DFT results

r2SCAN+rVV10 with HSE06 band edges run on BiSb7Te12 (C2/m) finished: p type limit above valence band = -0.49 eV, n type limit below conduction band = 0.16 eV
r2SCAN with HSE06 band edges run on RuTe2 (Pa-3) finished: p type limit above valence band = -0.18 eV, n type limit below conduction band = -1.53 eV
r2SCAN+rVV10 with HSE06 band edges run on orthorhombic CdZn4Te4Se (Imm2) finished: p type limit above valence band = -0.49 eV, n type limit below conduction band = 0.17 eV
r2SCAN with HSE06 band edges run on rhombohedral K2LiAlH6 (R-3m) finished: p type limit above valence band = 1.54 eV
r2SCAN with HSE06 band edges run on rhombohedral Cu4Zr7S16 (R3m) (remark: only lower bounds) finished: p type limit above valence band = 1.03 eV, n type limit below conduction band = -0.34 eV
r2SCAN with HSE06 band edges run on rhombohedral Ca2Hf7O16 (R-3) (remark: only lower bounds) finished: p type limit above valence band = 1.51 eV, n type limit below conduction band = 0.87 eV
r2SCAN+rVV10 with HSE06 band edges run on trigonal SbI3 finished: p type limit above valence band = 0.30 eV, n type limit below conduction band = 1.06 eV
r2SCAN+rVV10 with HSE06 band edges run on tetragonal Ca5Bi3F (I4/mcm) finished: p type limit above valence band = -0.95 eV, n type limit below conduction band = -0.61 eV